Simulation summary

When the Pt8Sn(1 1 0) surface [No. 139] (t_film = 11.8 Å) is calculated with SevenNet-l3i5 (machine-learned potential), the γ_surf is 1.65 J m⁻².
We ran r2SCAN+rVV10 on the WC-type ZrSe(11-20) surface and found that its γ_surf is 1.79 J m⁻².
We ran r2SCAN meta-GGA on the (10-2) surface of NaTaO2 [P21/m] and found that its γ_surf is 1.17 J m⁻².
When the orthorhombic zinc tin nitride(2 1 0) surface [No. 33] is calculated with r2SCAN meta-GGA (remark: may be polar), the γ_surf is 1.69 J m⁻².
We ran r2SCAN meta-GGA on the CdZnInAlAs2S2(1 0 0) surface [No. 4] and found that its γ_surf is 0.36 J m⁻².
When the Cu2ZnSnSeS3(0 2 1) surface [No. 8] is calculated with r2SCAN meta-GGA (remark: may be polar), the γ_surf is 0.49 J m⁻².
We ran r2SCAN meta-GGA on the HfZrN(0001) surface [No. 156] and found that its γ_surf is 2.12 J m⁻².
We ran r2SCAN+rVV10 on the (100) surface of YSb3Te6 [P21/m] and found that its γ_surf is 0.28 J m⁻².
When the (011) surface of La4Al2O9 [P21/c] (ending in O over O and 2 Al) is calculated with r2SCAN meta-GGA, the γ_surf is 1.13 J m⁻².
When the Ti3Re2Pt(0 0 1) surface [No. 123] is calculated with r2SCAN meta-GGA, the γ_surf is 2.26 J m⁻².
When the BaY2Ag3(1 1 0) surface [No. 123] (t_film = 5.2 Å) is calculated with PET-OMat-S (machine-learned potential), the γ_surf is 0.56 J m⁻².
We ran r2SCAN meta-GGA on the (110) surface of FeN [F-43m] and found that its γ_surf is 1.71 J m⁻².
We ran r2SCAN meta-GGA on the RaGa2O4(11-20) surface [No. 173] and found that its γ_surf is 1.25 J m⁻².
When the (10-11) surface of Y2W2O7 [R3m] is calculated with r2SCAN meta-GGA, the γ_surf is 0.75 J m⁻².
When the In2Ge3SiS2(11-20) surface [No. 156] is calculated with r2SCAN+rVV10, the γ_surf is 1.08 J m⁻².
We ran r2SCAN meta-GGA on the (100) surface of ScFeGa5 [P4/mmm] and found that its γ_surf is 1.27 J m⁻².
When a (0 1 0)-oriented surface of BeSiN2 (beryllium silicon nitride) [No. 26] is calculated with r2SCAN+rVV10, the γ_surf is 1.57 J m⁻².
When the Ti4SiN2(0 2 3) surface [No. 63] is calculated with r2SCAN meta-GGA, the γ_surf is 2.18 J m⁻².
When the KCaAg8Au2(0 1 1) surface [No. 47] is calculated with DFT (PBEsol), the γ_surf is 0.80 J m⁻².
We ran r2SCAN meta-GGA on the MoMn(0 1 0) surface [No. 67] and found that its γ_surf is 2.24 J m⁻².
We ran r2SCAN meta-GGA on the B19 AuCd(1 1 1) surface and found that its γ_surf is 0.77 J m⁻².
We ran r2SCAN meta-GGA on the Zr9S(1 1 3) surface [No. 70] and found that its γ_surf is 1.46 J m⁻².
When the (102) surface of ZnInAsTe [I212121] is calculated with r2SCAN+rVV10, the γ_surf is 0.57 J m⁻².
We ran r2SCAN meta-GGA on a (1 0 1)-oriented surface of TeO2 (tellurium dioxide) [No. 92] and found that its γ_surf is 0.47 J m⁻².